According to r2SCAN + SOC, C14H32B2MnO18 in P-1 has a magnetic anisotropy energy of 0.0062 meV per magnetic atom and a spin magnetisation of 0.10 T.
At the r2SCAN + SOC level, IrNi in C2/m shows a magnetic anisotropy energy of 0.45 meV per magnetic atom.
According to r2SCAN + SOC, double perovskite CrSr2SbO6 in C2/m has a magnetic anisotropy energy of 0.0005 meV per magnetic atom.
According to r2SCAN + SOC, Ag2CuPd9 in P4/mmm has a magnetic anisotropy energy of 0.0002 meV per magnetic atom and a spin magnetisation of 0.06 T.
At the r2SCAN + SOC level, RhCoFe2P2 in Pmc21 shows a magnetic anisotropy energy of 0.035 meV per magnetic atom, a magnetic hardness parameter of 0.69, a bound on the energy product of 85 kJ/m³ and a spin magnetisation of 0.66 T.